DFT-r2SCAN predicts that B12SrY (Fm-3m) has an unscreened intraband plasma energy of 4.09 eV, a lowest plasmon energy of 1.56 eV, an interband absorption onset energy of 0.42 eV, a photon-energy span of the clear window above the plasmon of 0.64 eV, a solar absorptance αs (opaque) of 60 % and a luminous transmittance T_lum for a 10 nm thin film of 79 %. DFT-HSE06 gives ZrV2B6 (P6/mmm) a computed bandgap energy of 0.00 eV. r2SCAN+rVV10 predicts that amorphous Ta66Nb20Si7Zr7 oxide (remark: a learned potential made the glass) has a density of 6.084 g/cm^3, a modulus of elasticity in tension of 82.793 GPa, an average coordination number of the cations of 5.522, an average distance between bonded atoms of 1.950 Å and a formation energy E_f of -3.012 eV per atom. DFT-r2SCAN predicts that NaPt2S3 (P63mc) has a platinum 5d occupation number per atom of 8.6, an occupied Pt 5d band center relative to the valence band maximum of -2.75 eV, a sulfur 3p occupation number per atom of 4.5 and an occupied S 3p band center relative to the valence band maximum of -3.32 eV. r2SCAN+rVV10 predicts that BaGaPdSr (R3m) has an electric field gradient Vzz at Ga of 7.21 ×10²¹ V/m², a gallium electric field gradient (EFG) asymmetry parameter of 0.00, a modulus of the gallium nuclear quadrupole coupling e²Qq/h of 29.8 MHz and a highest nuclear quadrupole resonance frequency of gallium of 14.9 MHz. MACE-MPA-0 (machine-learned potential) predicts that Ta2Ti3 (C2/m) (remark: doubtful: it relaxed to a cell whose proportions differ from the given one's by over 8%) has a Voigt–Reuss–Hill shear modulus of 27.70 GPa, an aggregate Young's modulus Y (VRH) of 77.62 GPa, a Voigt-Reuss-Hill Poisson ratio ν_VRH of 0.401, a polycrystalline longitudinal sound velocity of 4.193 km/s, an aggregate shear-wave velocity VS of 1.703 km/s and a ΘD (elastic) of 220.8 K. r2SCAN with spin–orbit coupling gives CdH10N4O8S2 (P-1) a VB spin splitting of 0.00 meV, a valence-band spin-splitting strength αv of 0.00 eV Å, a spin splitting ΔCB of 0.00 meV and a linear spin-splitting coefficient of the conduction band of 0.00 eV Å. Boltzmann equation in r2SCAN predicts that O8W3Zn2 (P63mc) (temperature: 300) has an orientationally averaged κ_lat at room temperature from r2SCAN of 11.9 W m-1 K-1, a minimum principal component of κph(300 K) from the BTE at the r²SCAN level of 6.97 W m-1 K-1, a ratio of κL in the most conductive direction to that in the least conductive at room temperature (Boltzmann transport, r²SCAN) of 2.06, an average frequency-normalised phonon linewidth at room temperature (Boltzmann transport, r2SCAN) of 1.10 % and an off-diagonal share of the lattice thermal conductivity at room temperature from r2SCAN Boltzmann transport of 2.00 %. r2SCAN+rVV10 gives AgLaS2SeSr (Cmcm) a computed bandgap energy of 2.15 eV. DFT-r2SCAN predicts that AlN2SnTi4 (P-6m2) has an absorption cross section per unit volume of a small sphere in water from 400 to 700 nm of 14 μm²/μm³ and an absorption cross section per unit volume of a small sphere in water from 700 to 1350 nm of 6.0 μm²/μm³. HSE06 with spin–orbit coupling gives holes in AsO4Rh (I41md) a Seebeck coefficient α for a doping density of 1e+18/cm³ at 900 K of 828 μV K⁻¹, a Seebeck coefficient α for a doping density of 1e+19/cm³ at 900 K of 641 μV K⁻¹, a Seebeck coefficient α for a doping density of 1e+20/cm³ at 900 K of 443 μV K⁻¹ and a Seebeck coefficient α for a doping density of 1e+21/cm³ at 900 K of 248 μV K⁻¹. r2SCAN+rVV10 gives FeB-type ZrGe (110) on a tetragonal InGaSb2 (100) [zincblende (110)] substrate a shortest film–substrate distance of 2.66 Å and an interfacial dipole of -0.37 eV.